Simulation summary

Within DFT (r2SCAN), IrNb3(PO4)6 (R3) is found to have an energy above the convex hull of 0.0 meV per atom, a cohesive energy (E_coh) of 5.81 eV per atom, a density of 3.64 g/cm³ and an E_form (SOC) of -2.431 eV per atom.
Within r²SCAN+U+rVV10, K3NaVCl6 (R-3c) is found to have an energy above the convex hull of 0.0 meV per atom and a density of 2.40 g/cm³.
Within DFT (r2SCAN), cubic BaF12Na4Pd3 (#204) is found to have an energy above the convex hull of 12 meV per atom, a cohesive energy (E_coh) of 3.93 eV per atom and a density of 4.74 g/cm³.
Within DFT (r2SCAN), hexagonal Ce3GaMnS7 (#173) is found to have an energy above the convex hull of 0.0 meV per atom, a cohesive energy (E_coh) of 5.12 eV per atom and a density of 4.73 g/cm³.
monoclinic Cl4ErK (#15) was studied in r²SCAN+rVV10 (remark: 4f levels left out), where its energy above the convex hull equals 54 meV per atom and its density equals 3.03 g/cm³.
Within r²SCAN+rVV10, AgBr5 (P21/m) is found to have an energy above the convex hull of 126 meV per atom, a cohesive energy (E_coh) of 1.79 eV per atom and a density of 4.11 g/cm³.
Within r²SCAN+rVV10, HgCd5Cl12 (C2/m) is found to have an energy above the convex hull of 6 meV per atom, a cohesive energy (E_coh) of 2.61 eV per atom, a density of 4.42 g/cm³ and an E_form (SOC) of -1.322 eV per atom.
Within DFT (r2SCAN), hexagonal H9Na2Tc (#189) is found to have an energy above the convex hull of 0.0 meV per atom, a cohesive energy (E_coh) of 2.68 eV per atom and a density of 2.33 g/cm³.
Within r²SCAN+U+rVV10, Na4LiVI8 (Cmmm) is found to have an energy above the convex hull of 29 meV per atom, a density of 3.98 g/cm³ and an E_form (SOC) of -1.159 eV per atom.
Li3Sc2(PO4)3 (P21/c) was studied in DFT (r2SCAN), where its energy above the convex hull equals 19 meV per atom, its cohesive energy (E_coh) equals 5.77 eV per atom and its density equals 2.74 g/cm³.
cubic F6InRb2Tl (#225) was studied in DFT (r2SCAN), where its energy above the convex hull equals 31 meV per atom, its cohesive energy (E_coh) equals 3.84 eV per atom, its density equals 4.92 g/cm³ and its E_form (SOC) equals -2.700 eV per atom.
Within DFT (r2SCAN), K2Rh3S4 (Fmmm) is found to have an energy above the convex hull of 17 meV per atom, a cohesive energy (E_coh) of 4.14 eV per atom and a density of 4.22 g/cm³.
Within DFT (r2SCAN), monoclinic AmO6Sr2Yb (#14) is found to have an energy above the convex hull of 0.0 meV per atom, a cohesive energy (E_coh) of 5.60 eV per atom and a density of 7.70 g/cm³.
Within r²SCAN+U, tetragonal AlO6TaV (#102) is found to have an energy above the convex hull of 24 meV per atom, a density of 6.48 g/cm³ and an E_form (SOC) of -3.002 eV per atom.
rhombohedral F6IrLi (#148) was studied in DFT (r2SCAN), where its energy above the convex hull equals 0.0 meV per atom, its cohesive energy (E_coh) equals 3.84 eV per atom, its density equals 5.29 g/cm³ and its E_form (SOC) equals -2.123 eV per atom.
Tb(IO3)3 (P21/c) was studied in DFT (r2SCAN) (remark: 4f levels left out), where its energy above the convex hull equals 0.0 meV per atom, its density equals 5.74 g/cm³ and its E_form (SOC) equals -1.054 eV per atom. When Tb(IO3)3 (phase not stated) is measured, the density is 5.75 g/cm³ (calculated X-ray density) and the formation enthalpy is -326 kcal/mol (298 K).
Within DFT (r2SCAN), Sn4O(PO4)2 (P21/c) is found to have an energy above the convex hull of 2 meV per atom, a cohesive energy (E_coh) of 4.94 eV per atom, a density of 4.63 g/cm³ and an E_form (SOC) of -1.905 eV per atom.
Within r²SCAN+U, tetragonal CaMg6NiO8 (#123) is found to have an energy above the convex hull of 79 meV per atom and a density of 3.88 g/cm³.
orthorhombic GaNbO4 (#30) was studied in DFT (r2SCAN), where its energy above the convex hull equals 22 meV per atom, its cohesive energy (E_coh) equals 5.98 eV per atom and its density equals 5.89 g/cm³.
tetragonal CeCs2O4Zn (#82) was studied in DFT (r2SCAN), where its energy above the convex hull equals 76 meV per atom, its cohesive energy (E_coh) equals 4.50 eV per atom and its density equals 5.25 g/cm³.
Within DFT (r2SCAN), Lu11Y5O24 (P1) is found to have an energy above the convex hull of 3 meV per atom, a cohesive energy (E_coh) of 7.27 eV per atom and a density of 8.04 g/cm³.
Within DFT (r2SCAN), orthorhombic LiMgO4V (#63) is found to have an energy above the convex hull of 0.0 meV per atom, a cohesive energy (E_coh) of 5.50 eV per atom and a density of 3.24 g/cm³.
Within r²SCAN+U, monoclinic As2CoMgO7 (#14) is found to have an energy above the convex hull of 4 meV per atom and a density of 4.29 g/cm³.
triclinic Br8CaFe2Rb (#2) was studied in r²SCAN+U+rVV10, where its energy above the convex hull equals 55 meV per atom and its density equals 3.73 g/cm³.